Computed values

Ir3AgCu4 (Pmm2) was studied in SevenNet-l3i5 (machine-learned potential), where its volume of the unit cell (8 atoms) equals 110.9 Å³.